Computed values

compound; space group; system; theory; remark; result
ordered Mg0.6Zn0.4Te; I-4m2; -; r²SCAN+rVV10; -; formation enthalpy -0.81 eV/atom
orthorhombic AgGaS2; -; Ga-on-Ag antisite; r²SCAN with HSE06 band edges; further charges may be stable; full width at half maximum of the emission band at 300 K for hole capture at charge 0 0.49 eV